Task: estimate the r²SCAN result for Ba2Sr4Ca3 [C2/m].
Answer: cohesive energy (E_coh) 1.91 eV per atom and density ρ 2.58 g/cm3

Q: What does r2SCAN+rVV10 give for Ba4PdP [P2/m]?
A: The cohesive energy (E_coh) is 3.49 eV per atom and the density ρ is 3.96 g/cm3.

Q: What does r2SCAN+rVV10 give for CdNpI6 [P-31m]?
A: The cohesive energy (E_coh) is 2.82 eV per atom, the density ρ is 5.58 g/cm3 and the spin-orbit-corrected formation energy per atom is -0.935 eV per atom.

Task: estimate the r2SCAN+rVV10 result for Rb3UNp3Se8 [R-3m].
Answer: cohesive energy (E_coh) 4.70 eV per atom, density ρ 6.08 g/cm3 and spin-orbit-corrected formation energy per atom -1.678 eV per atom

Q: What does r2SCAN+rVV10 give for K2YNpS4 [P2/m]?
A: The cohesive energy (E_coh) is 4.97 eV per atom and the density ρ is 4.21 g/cm3.

Task: estimate the r²SCAN result for Ba3Sr4Ca4 [C2/m].
Answer: cohesive energy (E_coh) 1.93 eV per atom and density ρ 2.65 g/cm3

Q: What does r2SCAN+rVV10 give for Ag3NpI2Cl6 [C2/m]?
A: The cohesive energy (E_coh) is 3.24 eV per atom, the density ρ is 5.11 g/cm3 and the spin-orbit-corrected formation energy per atom is -1.145 eV per atom.

Task: estimate the r2SCAN+rVV10 result for Li2LaNpTe4 [P2/m].
Answer: cohesive energy (E_coh) 4.24 eV per atom, density ρ 6.08 g/cm3 and spin-orbit-corrected formation energy per atom -1.407 eV per atom

Task: estimate the r²SCAN result for KIF2 [R-3m].
Answer: cohesive energy (E_coh) 2.94 eV per atom, density ρ 3.28 g/cm3 and spin-orbit-corrected formation energy per atom -1.982 eV per atom

Task: estimate the r2SCAN+rVV10 result for Ga2AmSe4 [Cccm].
Answer: cohesive energy (E_coh) 3.90 eV per atom, density ρ 6.48 g/cm3 and spin-orbit-corrected formation energy per atom -1.082 eV per atom